First-principles data

LiRhSi2 (space group P2_1/m) was studied in HSEsol, where its conventional cell volume equals 110.5 Å³ and its number of formula units Z equals 2.

BiSnCl5 (space group P-1) was studied in r²SCAN, where its conventional cell volume equals 386.4 Å³, its number of atoms in the cell equals 14 and its volume per atom equals 27.60 Å³.

Within r²SCAN, NaAg2AlF8 (space group C2/m) is found to have a conventional cell volume (24 atoms) of 319.4 Å³.

Within r²SCAN, Mn3InO6 (space group Ia-3) is found to have a conventional cell volume (80 atoms) of 896.8 Å³.

scheelite-type SrZnF4 was studied in HSEsol, where its conventional cell volume (24 atoms) equals 337.9 Å³.

AgGa3 (space group P4/mmm) was studied in r²SCAN, where its conventional cell volume (4 atoms) equals 69.56 Å³.

TaRe2Ga (space group P4/mmm) was studied in r²SCAN, where its conventional cell volume (4 atoms) equals 61.05 Å³.

NaI (space group Pm-3m) was studied in TPSS, where its conventional cell volume equals 66.41 Å³ and its number of formula units Z equals 1.

Ti9In3O2 (space group C2/m) was studied in r²SCAN, where its conventional cell volume equals 438.2 Å³ and its number of atoms in the cell equals 28.

CsKH2I4 (space group I422) was studied in SevenNet-0+D3(BJ) (machine-learned potential), where its conventional cell volume equals 620.3 Å³ and its number of formula units Z equals 2.

Within r2SCAN+rVV10, Tl2HgSiSe4 (space group I-42m) is found to have a conventional cell volume of 428.3 Å³, a number of atoms in the cell of 16 and a volume per atom of 26.77 Å³.

Within vdW-DF2, CoPt8 (space group I4/mmm) is found to have a conventional cell volume (18 atoms) of 303.5 Å³ and a volume per atom of 16.86 Å³.